* potassium silver arsenide (K3Ag3As2) (R-3m, rhombohedral): r²SCAN + spin-orbit coupling intrinsic a-axis thermopower at 600 K -717 μV K⁻¹, intrinsic a-axis thermopower at 900 K -563 μV K⁻¹, thermopower S (undoped, c direction, 900 K) 101 μV K⁻¹